DFT results

[r²SCAN+U shifted to the HSE06 gap] Ca1 Mo1 O6 Sb1 (space group C2/c): calculated blueshift of the absorption onset from the bandgap = 0.64 eV, direct optical absorption onset E_onset at 10 μm⁻¹ = 4.02 eV, α_direct at λ = 589 nm = 0.48 per μm, ideal PCE at 0.5 μm absorber thickness (direct transitions only) = 12.7 %
[r²SCAN+rVV10 shifted to the HSE06 gap] O1 Sn1 Sr1 Te1 (space group Pbcm): calculated blueshift of the absorption onset from the bandgap = 0.58 eV, direct optical absorption onset E_onset at 10 μm⁻¹ = 2.84 eV, α_direct at λ = 589 nm = 0.41 per μm, ideal PCE at 0.5 μm absorber thickness (direct transitions only) = 15.5 %
[r²SCAN+rVV10 shifted to the HSE06 gap] Cs2HgSn3S8 (space group P212121): calculated blueshift of the absorption onset from the bandgap = 0.05 eV, direct optical absorption onset E_onset at 10 μm⁻¹ = 3.45 eV, α_direct at λ = 589 nm = 0.00 per μm, ideal PCE at 0.5 μm absorber thickness (direct transitions only) = 9.3 %
[r²SCAN+rVV10 shifted to the HSE06 gap] Rb2MnVS4 (space group Fddd): calculated blueshift of the absorption onset from the bandgap = 0.31 eV, direct optical absorption onset E_onset at 10 μm⁻¹ = 2.14 eV, α_direct at λ = 589 nm = 0.00 per μm, ideal PCE at 0.5 μm absorber thickness (direct transitions only) = 15.6 %
[r²SCAN shifted to the HSE06 gap] CsNpWO6 (cesium neptunium tungsten oxide) (space group Imma): calculated blueshift of the absorption onset from the bandgap = 0.15 eV, direct optical absorption onset E_onset at 10 μm⁻¹ = 2.56 eV, α_direct at λ = 589 nm = 0.00 per μm, ideal PCE at 0.5 μm absorber thickness (direct transitions only) = 15.4 %
[r²SCAN+rVV10 shifted to the HSE06 gap] intermetallic BaCa2Bi2 (space group P-3m1): calculated blueshift of the absorption onset from the bandgap = 0.12 eV, direct optical absorption onset E_onset at 10 μm⁻¹ = 2.00 eV, α_direct at λ = 589 nm = 17 per μm, ideal PCE at 0.5 μm absorber thickness (direct transitions only) = 25.8 %
[r²SCAN+rVV10 shifted to the HSE06 gap] CsRuS2 (cesium ruthenium sulfide) (space group C2/m): calculated blueshift of the absorption onset from the bandgap = 0.14 eV, direct optical absorption onset E_onset at 10 μm⁻¹ = 1.28 eV, ideal PCE at 0.5 μm absorber thickness (direct transitions only) = 28.3 %
[r²SCAN+U shifted to the HSE06 gap] O6 Sb1 Sn1 V1 (space group P42nm): calculated blueshift of the absorption onset from the bandgap = 0.45 eV, direct optical absorption onset E_onset at 10 μm⁻¹ = 4.85 eV, α_direct at λ = 589 nm = 0.00 per μm, ideal PCE at 0.5 μm absorber thickness (direct transitions only) = 3.1 %
[r²SCAN shifted to the HSE06 gap] Na2NpMoO6 (sodium neptunium molybdenum oxide) (space group P21/c): calculated blueshift of the absorption onset from the bandgap = 0.03 eV, direct optical absorption onset E_onset at 10 μm⁻¹ = 1.88 eV, α_direct at λ = 589 nm = 28 per μm, ideal PCE at 0.5 μm absorber thickness (direct transitions only) = 27.5 %
[r²SCAN+rVV10 shifted to the HSE06 gap] K2LiUTe4 (potassium lithium uranium telluride) (space group P2/m): calculated blueshift of the absorption onset from the bandgap = 0.04 eV, direct optical absorption onset E_onset at 10 μm⁻¹ = 1.65 eV, α_direct at λ = 589 nm = 20 per μm, ideal PCE at 0.5 μm absorber thickness (direct transitions only) = 30.2 %
[r²SCAN+rVV10 shifted to the HSE06 gap] Ta3TeI4Br3 (space group P3m1): calculated blueshift of the absorption onset from the bandgap = 0.00 eV, direct optical absorption onset E_onset at 10 μm⁻¹ = 1.82 eV, α_direct at λ = 589 nm = 0.89 per μm, ideal PCE at 0.5 μm absorber thickness (direct transitions only) = 31.3 %
[r²SCAN shifted to the HSE06 gap] KAgF3 (space group Pnma): calculated blueshift of the absorption onset from the bandgap = 0.21 eV, direct optical absorption onset E_onset at 10 μm⁻¹ = 2.59 eV, α_direct at λ = 589 nm = 0.083 per μm, ideal PCE at 0.5 μm absorber thickness (direct transitions only) = 16.4 %
[r²SCAN+rVV10 shifted to the HSE06 gap] Cs2Ag2TiTe4 (cesium silver titanium telluride) (space group C222): calculated blueshift of the absorption onset from the bandgap = 0.60 eV, direct optical absorption onset E_onset at 10 μm⁻¹ = 2.43 eV, α_direct at λ = 589 nm = 0.62 per μm, ideal PCE at 0.5 μm absorber thickness (direct transitions only) = 14.1 %
[r²SCAN shifted to the HSE06 gap] LiCuSnS3 (lithium copper tin sulfide) (space group P21/m): calculated blueshift of the absorption onset from the bandgap = 0.04 eV, direct optical absorption onset E_onset at 10 μm⁻¹ = 2.28 eV, α_direct at λ = 589 nm = 8.0 per μm, ideal PCE at 0.5 μm absorber thickness (direct transitions only) = 29.0 %
[r²SCAN shifted to the HSE06 gap] Am2 Ga1 O7 Sb1 (space group Imma): calculated blueshift of the absorption onset from the bandgap = 0.04 eV, direct optical absorption onset E_onset at 10 μm⁻¹ = 2.56 eV, α_direct at λ = 589 nm = 0.00 per μm, ideal PCE at 0.5 μm absorber thickness (direct transitions only) = 17.0 %
[r²SCAN+rVV10 shifted to the HSE06 gap] RbCeBr5 (rubidium cerium bromide) (space group C2/c): calculated blueshift of the absorption onset from the bandgap = 0.05 eV, direct optical absorption onset E_onset at 10 μm⁻¹ = 2.56 eV, α_direct at λ = 589 nm = 0.00 per μm, ideal PCE at 0.5 μm absorber thickness (direct transitions only) = 15.3 %
[r²SCAN+U shifted to the HSE06 gap] CoSn2O5 (cobalt tin oxide) (space group Cmcm): calculated blueshift of the absorption onset from the bandgap = 1.17 eV, direct optical absorption onset E_onset at 10 μm⁻¹ = 4.54 eV, α_direct at λ = 589 nm = 0.00 per μm, ideal PCE at 0.5 μm absorber thickness (direct transitions only) = 3.7 %
[r²SCAN+rVV10 shifted to the HSE06 gap] LiTbTe2 (lithium terbium telluride) (space group P-3m1) (remark: 4f levels left out): calculated blueshift of the absorption onset from the bandgap = 0.84 eV, direct optical absorption onset E_onset at 10 μm⁻¹ = 2.46 eV, α_direct at λ = 589 nm = 0.00 per μm, ideal PCE at 0.5 μm absorber thickness (direct transitions only) = 9.2 %
[r²SCAN+rVV10 shifted to the HSE06 gap] Na2PaSnTe4 (sodium protactinium tin telluride) (space group P2/m): calculated blueshift of the absorption onset from the bandgap = 0.15 eV, direct optical absorption onset E_onset at 10 μm⁻¹ = 1.18 eV, α_direct at λ = 589 nm = 0.76 per μm, ideal PCE at 0.5 μm absorber thickness (direct transitions only) = 24.6 %
[r²SCAN+rVV10 shifted to the HSE06 gap] RbMnThS4 (rubidium manganese thorium sulfide) (space group P-1): calculated blueshift of the absorption onset from the bandgap = 0.06 eV, direct optical absorption onset E_onset at 10 μm⁻¹ = 2.10 eV, α_direct at λ = 589 nm = 10 per μm, ideal PCE at 0.5 μm absorber thickness (direct transitions only) = 29.5 %
[r²SCAN shifted to the HSE06 gap] Hg3AsO4 (space group P21/c): calculated blueshift of the absorption onset from the bandgap = 1.06 eV, direct optical absorption onset E_onset at 10 μm⁻¹ = 3.47 eV, α_direct at λ = 589 nm = 0.00 per μm, ideal PCE at 0.5 μm absorber thickness (direct transitions only) = 4.9 %
[r²SCAN shifted to the HSE06 gap] Ba5Si2N6 (space group C2/c): calculated blueshift of the absorption onset from the bandgap = 0.49 eV, direct optical absorption onset E_onset at 10 μm⁻¹ = 2.87 eV, α_direct at λ = 589 nm = 0.028 per μm, ideal PCE at 0.5 μm absorber thickness (direct transitions only) = 11.7 %
[r²SCAN+U shifted to the HSE06 gap] Ag2ZnMnO4 (space group P2/m): calculated blueshift of the absorption onset from the bandgap = 0.50 eV, direct optical absorption onset E_onset at 10 μm⁻¹ = 2.32 eV, α_direct at λ = 589 nm = 0.12 per μm, ideal PCE at 0.5 μm absorber thickness (direct transitions only) = 14.3 %
[r²SCAN+rVV10 shifted to the HSE06 gap] C14H17N3O4S (space group P-1): calculated blueshift of the absorption onset from the bandgap = 0.08 eV, direct optical absorption onset E_onset at 10 μm⁻¹ = 2.89 eV, α_direct at λ = 589 nm = 0.00 per μm, ideal PCE at 0.5 μm absorber thickness (direct transitions only) = 5.6 %
[r²SCAN+rVV10 shifted to the HSE06 gap] BaSr5Te6 (space group C2/m): calculated blueshift of the absorption onset from the bandgap = 0.65 eV, direct optical absorption onset E_onset at 10 μm⁻¹ = 3.24 eV, α_direct at λ = 589 nm = 0.00 per μm, ideal PCE at 0.5 μm absorber thickness (direct transitions only) = 3.1 %
[r²SCAN+rVV10 shifted to the HSE06 gap] KGdMnTe3 (potassium gadolinium manganese telluride) (space group Cmcm): calculated blueshift of the absorption onset from the bandgap = 0.25 eV, direct optical absorption onset E_onset at 10 μm⁻¹ = 2.58 eV, α_direct at λ = 589 nm = 0.00 per μm, ideal PCE at 0.5 μm absorber thickness (direct transitions only) = 12.9 %
[r²SCAN+rVV10 shifted to the HSE06 gap] AcNb6Cl18 (actinium niobium chloride) (space group R-3): calculated blueshift of the absorption onset from the bandgap = 0.76 eV, direct optical absorption onset E_onset at 10 μm⁻¹ = 1.45 eV, α_direct at λ = 589 nm = 5.1 per μm, ideal PCE at 0.5 μm absorber thickness (direct transitions only) = 6.3 %
[r²SCAN+rVV10 shifted to the HSE06 gap] K2SrZrSe4 (potassium strontium zirconium selenide) (space group P2/m): calculated blueshift of the absorption onset from the bandgap = 0.25 eV, direct optical absorption onset E_onset at 10 μm⁻¹ = 2.90 eV, α_direct at λ = 589 nm = 2.1 per μm, ideal PCE at 0.5 μm absorber thickness (direct transitions only) = 22.0 %
[r²SCAN+rVV10 shifted to the HSE06 gap] K8 P2 Po1 (space group Immm): calculated blueshift of the absorption onset from the bandgap = 0.25 eV, direct optical absorption onset E_onset at 10 μm⁻¹ = 2.18 eV, α_direct at λ = 589 nm = 9.0 per μm, ideal PCE at 0.5 μm absorber thickness (direct transitions only) = 26.7 %
[r²SCAN+rVV10 shifted to the HSE06 gap] Se2 Te1 (space group P1): calculated blueshift of the absorption onset from the bandgap = 0.12 eV, direct optical absorption onset E_onset at 10 μm⁻¹ = 1.39 eV, α_direct at λ = 589 nm = 16 per μm, ideal PCE at 0.5 μm absorber thickness (direct transitions only) = 28.7 %
[r²SCAN+rVV10 shifted to the HSE06 gap] InSbSe (space group Cm): calculated blueshift of the absorption onset from the bandgap = 0.30 eV, direct optical absorption onset E_onset at 10 μm⁻¹ = 1.90 eV, α_direct at λ = 589 nm = 14 per μm, ideal PCE at 0.5 μm absorber thickness (direct transitions only) = 24.4 %
[r²SCAN+rVV10 shifted to the HSE06 gap] Bi4MnS7 (bismuth manganese sulfide) (space group C2/m): calculated blueshift of the absorption onset from the bandgap = 0.58 eV, direct optical absorption onset E_onset at 10 μm⁻¹ = 2.52 eV, α_direct at λ = 589 nm = 1.0 per μm, ideal PCE at 0.5 μm absorber thickness (direct transitions only) = 15.4 %